MACE-MPA-0 (machine-learned potential) gives Sc$_{3}$HfZn$_{4}$ (space group P4/mmm, No. 123) a lowest optical phonon frequency at Γ (imaginary shown as negative) of 68.80 1/cm.

PBEsol predicts that Sc$_{3}$Pd$_{2}$Au (space group P4/mmm, No. 123) has a lowest optical phonon frequency at Γ (imaginary shown as negative) of 60.12 1/cm, a basal-plane resistivity due to electron-phonon scattering at 300 K of 19.43 μΩ-cm, a c-axis electron-phonon resistivity at 300 K of 27.36 μΩ-cm, an electron-phonon coupling constant λ of 0.581 and an electron mean free path λ (300 K) of 4.379 nm.

vdW-DF2 gives CuNb$_{2}$Sb$_{3}$ (space group P$\bar{4}$m2, No. 115) a lowest optical phonon frequency at Γ (imaginary shown as negative) of 77.31 1/cm.

PBEsol gives NbCoSi (space group P4/nmm) a lowest optical phonon frequency at Γ (imaginary shown as negative) of 155.4 1/cm, a basal-plane resistivity due to electron-phonon scattering at 300 K of 20.97 μΩ-cm, a c-axis electron-phonon resistivity at 300 K of 30.23 μΩ-cm, an electron-phonon coupling constant λ of 0.156 and an electron mean free path λ (300 K) of 10.08 nm.

PBEsol predicts that HfNb2O7 (space group Pa-3) has a lowest optical phonon frequency at Γ (imaginary shown as negative) of 46.35 1/cm, an ε$_{∞}$ (isotropic average) of 3.499, a directionally averaged long-wavelength refractive index of 1.871 and a double refraction (n$_{e}$ − n$_{o}$) of 0.000.

PET-OMat-S (machine-learned potential) predicts that IrAuCu$_{2}$ (space group R3m, No. 160) has a lowest optical phonon frequency at Γ (imaginary shown as negative) of 51.85 1/cm.

PBEsol gives InAlAsSb (space group Pmm2) (+2.4% uniaxial strain along [010]) a lowest optical phonon frequency at Γ (imaginary shown as negative) of 33.94 1/cm.

PBEsol gives CrAg$_{5}$ (space group Cmmm, No. 65) a lowest optical phonon frequency at Γ (imaginary shown as negative) of 100.8 1/cm.

r2SCAN gives ZrAlSe (space group P4/nmm, No. 129) a lowest optical phonon frequency at Γ (imaginary shown as negative) of 98.86 1/cm.

GFN1-xTB (tight binding) predicts that PbSi$_{3}$Ge$_{4}$ (space group Pm, No. 6) has a lowest optical phonon frequency at Γ (imaginary shown as negative) of 30.44 1/cm.

PET-OMAD-S (machine-learned potential) gives Pd$_{4}$CuIn (space group C2/m, No. 12) a lowest optical phonon frequency at Γ (imaginary shown as negative) of 100.5 1/cm.

PBEsol gives GaAlN$_{2}$ (space group P4/nmm, No. 129) a lowest optical phonon frequency at Γ (imaginary shown as negative) of 157.0 1/cm, an average κ$_{L}$ at 300 K of 18.05 W m-1 K-1, a lattice contribution to the thermal conductivity normal to the c axis at 300 K of 20.27 W m-1 K-1, a c-axis component of the lattice thermal conductivity tensor at 300 K of 13.62 W m-1 K-1 and a lattice thermal conductivity (κ$_{xx}$ + κ$_{yy}$ + κ$_{zz}$)/3 at 300 K with one isotope per element of 18.14 W m-1 K-1.

EAM (force field) gives MgAgCu$_{2}$ (space group I$\bar{4}$m2, No. 119) a lowest optical phonon frequency at Γ (imaginary shown as negative) of 103.9 1/cm.

HSE06 predicts that MgZrIrCo (space group F$\bar{4}$3m, No. 216) (biaxially strained by +3% in the (110) plane) has a lowest optical phonon frequency at Γ (imaginary shown as negative) of 164.1 1/cm.

PBEsol predicts that Li2TlI3 (space group P-4m2) has a lowest optical phonon frequency at Γ (imaginary shown as negative) of 20.11 1/cm, an ε$_{∞}$ (isotropic average) of 4.464 and a directionally averaged long-wavelength refractive index of 2.113.

BEEF-vdW predicts that Te2Se (space group P63mc) (at 6 GPa) has a lowest optical phonon frequency at Γ (imaginary shown as negative) of 32.73 1/cm.

r2SCAN predicts that SrGeO3 (space group Pm-3m) (at 10 GPa) has a lowest optical phonon frequency at Γ (imaginary shown as negative) of 199.3 1/cm, an ε$_{∞}$ (isotropic average) of 4.067, a directionally averaged long-wavelength refractive index of 2.017 and a double refraction (n$_{e}$ − n$_{o}$) of 0.000.

PET-MAD-S 1.6 (machine-learned potential) gives AlInSbBi (space group Pmm2, No. 25) a lowest optical phonon frequency at Γ (imaginary shown as negative) of 42.79 1/cm.

r2SCAN+rVV10 gives W2Mo2SSe7 (space group P3m1) a lowest optical phonon frequency at Γ (imaginary shown as negative) of 15.18 1/cm.

rev-vdW-DF2 gives Ru$_{2}$GaP (space group P4/mmm, No. 123) a lowest optical phonon frequency at Γ (imaginary shown as negative) of 107.5 1/cm.

HSE06 predicts that Sr$_{2}$PtAl (space group R3m, No. 160) has a lowest optical phonon frequency at Γ (imaginary shown as negative) of 68.29 1/cm.

PBEsol gives Cd2SnPbGe2P2As2 (space group P1) (+1.6% biaxial strain in the (100) plane, other dimensions held) a lowest optical phonon frequency at Γ (imaginary shown as negative) of 32.86 1/cm.

SevenNet-0 (machine-learned potential) gives CaLa3Se4 (space group Cmmm) a lowest optical phonon frequency at Γ (imaginary shown as negative) of 44.67 1/cm.

PET-MAD-S 1.6 (machine-learned potential) predicts that Zr3Hf5Si8 (space group Pm) has a lowest optical phonon frequency at Γ (imaginary shown as negative) of 88.56 1/cm.